Compound & Symmetry & Functional & Remark & Result \\
\hline
Al$_4$NAsSb$_2$ & #156 & PBEsol & - & unit cell volume 179.1 Å³; number of atoms in the cell 8; volume per atom 22.39 Å³ \\
stannite Cu$_2$CdSnS$_4$ & #121 & PET-OMAD-S (machine-learned potential) & - & volume of the conventional unit cell (Z = 2) 331.0 Å³ \\
TiNbN$_2$ & #166 & PBEsol & - & unit-cell volume (hexagonal axes) 120.0 Å³; number of formula units Z 3 \\
LiBaAs & #194 & PBEsol & - & volume of the unit cell (6 atoms) 158.1 Å³ \\
La$_4$ZnTe$_3$ & #65 & r2SCAN+rVV10 & - & cell volume V 528.8 Å³; number of atoms in the cell 16 \\
TaSiCSn & Pmm2 & PBE & - & cell volume (4 atoms) 68.80 Å³; volume per atom 17.20 Å³ \\
MnNi2 & I4/mmm & MEAM (force field) & doubtful: it relaxed to a cell whose proportions differ from the given one's by over 8% & unit cell volume (Z = 2) 68.58 Å³ \\
Cu2GeSeTe2 & Cm & PET-OMAD-S (machine-learned potential) & - & cell volume (12 atoms) 295.1 Å³ \\
InGa$_2$Al$_2$P$_5$ & #44 & r2SCAN & - & unit cell volume (20 atoms) 427.9 Å³; volume per atom 21.40 Å³ \\
LaTiN$_2$ & #123 & vdW-DF-C09 & - & cell volume V 56.95 Å³; number of atoms in the cell 4 \\
MoS & #176 & r2SCAN+D4 & - & cell volume V 246.4 Å³; number of atoms in the cell 12 \\
Ge$_2$Ga$_2$Se$_5$ & #164 & rev-vdW-DF2 & - & conventional cell volume (9 atoms) 200.1 Å³ \\